Simulation summary

- lead zinc sulfide PbZnS2 in #140: PET-MAD-S 1.6 (machine-learned potential) volume of the unit cell (Z = 4) 336.5 Å³
- Ge(NH3)F2 in Cm: HSE06+D3 volume of the unit cell 163.4 Å³, number of atoms in the cell 14
- ordered Cd0.25Hg0.75S in #221: WC volume of the unit cell 162.3 Å³, number of atoms in the cell 8
- D022 Al3Ti in #139: PET-OMAD-S (machine-learned potential) volume of the unit cell (8 atoms) 124.8 Å³, volume per atom 15.60 Å³